Calculated properties

[DFT (PBEsol)] Hf1 S4 Si1 [I41/amd, no. 141]: lowest zone-center optical phonon frequency (negative if imaginary) = -52.81 cm^-1, ε∞ (isotropic average) = 8.779, directionally averaged long-wavelength refractive index = 2.963
[PET-OMat-S (machine-learned potential)] Al3P2As [P3m1]: lowest zone-center optical phonon frequency (negative if imaginary) = 74.93 cm^-1, directionally averaged lattice thermal conductivity κL at 300 K = 47.28 W/m-K, in-plane (⊥ c) lattice thermal conductivity at 300 K = 54.33 W/m-K, lattice thermal conductivity κL along c at 300 K = 33.19 W/m-K, lattice thermal conductivity (κxx + κyy + κzz)/3 at 300 K with one isotope per element = 47.28 W/m-K
[PET-OMat-S (machine-learned potential)] Co2 Mn1 Ni1 [Pmma, no. 51]: lowest zone-center optical phonon frequency (negative if imaginary) = 140.4 cm^-1
[PW91] Nb3 W1 [P4/mmm, no. 123]: lowest zone-center optical phonon frequency (negative if imaginary) = 105.6 cm^-1
[DFT (PBEsol)] InAuPdSn [P3m1]: lowest zone-center optical phonon frequency (negative if imaginary) = 83.61 cm^-1, ab-plane electron-phonon resistivity at 300 K = 10.21 uOhm cm, c-axis resistivity due to electron-phonon scattering at 300 K = 21.96 uOhm cm, λ = 0.586, electronic mean free path ℓ at 300 K = 8.725 nm
[DFT (PBEsol)] Ta1 Ti1 W2 [P4mm, no. 99]: lowest zone-center optical phonon frequency (negative if imaginary) = 110.8 cm^-1, ab-plane electron-phonon resistivity at 300 K = 15.50 uOhm cm, c-axis resistivity due to electron-phonon scattering at 300 K = 21.53 uOhm cm, λ = 0.748, electronic mean free path ℓ at 300 K = 4.023 nm
[MACE-MPA-0 (machine-learned potential)] InGaNAs [Pmm2] (remark: doubtful: it relaxed to a cell whose proportions differ from the given one's by over 8%): lowest zone-center optical phonon frequency (negative if imaginary) = 75.57 cm^-1
[DFT (PBEsol)] rock salt sodium fluoride [Fm-3m, no. 225], uniaxial strain ε = +2% along [111]: lowest zone-center optical phonon frequency (negative if imaginary) = 235.4 cm^-1